First-principles data

UCo4Sn in F-43m by PBEsol+SOC => average DOS within approximately ±0.4 eV of the Fermi level 1.443 states/eV per atom
hexagonal Nb4PdSe8 in P63/mmc by DFT-r2SCAN => real part of the dielectric constant at a wavelength of 633 nm 11, Im(ε) at 633 nm 7.5
trigonal AlGeTe3 in P-31m, at 600 K by r²SCAN+rVV10 => median heat-carrier speed in the most thermally conductive direction 1.8 km/s, median lifetime of phonons carrying heat along the best-conducting direction 8.6 ps
orthorhombic AsPd8Zn2 in Immm by DFT-r2SCAN => resistivity–mean free path product along the worst axis 19.2 ×10⁻¹⁶ Ω m²